Simulation summary

| Crystal | Symmetry | Theory | Remark | Result |
|---|---|---|---|---|
| BaPdWO₆ | P312 | r2SCAN | signs depend on the cell's orientation | piezoelectric stress coefficient e14 -0.18 C m⁻²; piezoelectric stress coefficient e22 -0.28 C m⁻² |
| SrLaMgTaO₆ | Pc | r2SCAN | signs depend on the cell's orientation | piezoelectric stress coefficient e31 0.04 C m⁻²; piezoelectric stress coefficient e32 -0.13 C m⁻²; piezoelectric stress coefficient e33 -0.19 C m⁻²; piezoelectric stress coefficient e35 -0.04 C m⁻² |
| RbAu(IO₃)₄ | C2 | r2SCAN | signs depend on the cell's orientation | piezoelectric stress coefficient e34 -0.41 C m⁻²; piezoelectric stress coefficient e36 -0.18 C m⁻² |
| InPSeS3 | P1 | r2SCAN+rVV10 and r2SCAN | signs depend on the cell's orientation | piezoelectric stress coefficient e21 0.05 C m⁻²; piezoelectric stress coefficient e22 0.04 C m⁻²; piezoelectric stress coefficient e23 0.04 C m⁻²; piezoelectric stress coefficient e24 0.08 C m⁻²; piezoelectric stress coefficient e25 -0.02 C m⁻²; piezoelectric stress coefficient e26 0.02 C m⁻² |
| silver indium disulfide | Pna2₁ | r2SCAN | signs depend on the cell's orientation | piezoelectric stress coefficient e15 -0.19 C m⁻²; piezoelectric stress coefficient e24 -0.19 C m⁻²; piezoelectric stress coefficient e31 -0.25 C m⁻²; piezoelectric stress coefficient e32 -0.24 C m⁻²; piezoelectric stress coefficient e33 0.43 C m⁻² |
| YP3O9 | Cc | r2SCAN | signs depend on the cell's orientation | piezoelectric stress coefficient e11 -0.11 C m⁻²; piezoelectric stress coefficient e12 -0.19 C m⁻²; piezoelectric stress coefficient e13 -0.12 C m⁻²; piezoelectric stress coefficient e15 -0.02 C m⁻²; piezoelectric stress coefficient e24 0.16 C m⁻²; piezoelectric stress coefficient e26 0.09 C m⁻² |
| chalcopyrite silver selenogallate | - | r2SCAN | signs depend on the cell's orientation | piezoelectric stress coefficient e14 0.27 C m⁻²; piezoelectric stress coefficient e36 0.00 C m⁻² |
| SrCa₃Sn₄O₁₂ | Pm | r2SCAN | signs depend on the cell's orientation | piezoelectric stress coefficient e11 -0.12 C m⁻²; piezoelectric stress coefficient e12 0.07 C m⁻²; piezoelectric stress coefficient e13 -0.02 C m⁻²; piezoelectric stress coefficient e15 -0.10 C m⁻²; piezoelectric stress coefficient e24 -0.09 C m⁻²; piezoelectric stress coefficient e26 -0.16 C m⁻² |
| Ba6Nb2O11 | P1 | r2SCAN | signs depend on the cell's orientation | piezoelectric stress coefficient e21 -0.01 C m⁻²; piezoelectric stress coefficient e22 0.18 C m⁻²; piezoelectric stress coefficient e23 -0.02 C m⁻²; piezoelectric stress coefficient e24 -0.07 C m⁻²; piezoelectric stress coefficient e25 0.00 C m⁻²; piezoelectric stress coefficient e26 0.03 C m⁻² |
| Hf₂Pd₂AlSb | I4̄2d | r2SCAN | signs depend on the cell's orientation | piezoelectric stress coefficient e14 -0.31 C m⁻²; piezoelectric stress coefficient e36 -0.27 C m⁻² |